Formula; Case; Method; Largest local d moment surviving at long times in the paramagnet [μB]; Largest instantaneous d-shell magnetic moment [μB]; Mass enhancement m*/m
tetragonal MoB; pressure: 6 GPa; PBEsol+DMFT; 0.061; 1.714; 1.076